{"compound": "W", "space_group": "Im-3m", "system": "Sn substituting for W, 1 in 54", "method": "PBEsol", "remark": "doubtful", "near-Fermi-level density of states (DOS, window half-width ≈ 0.4 eV) [states/eV per atom]": 0.536}
{"compound": "HfWMo2Te8", "space_group": "C2, monoclinic", "method": "SCAN", "near-Fermi-level density of states (DOS, window half-width ≈ 0.4 eV) [states/eV per atom]": 0.527}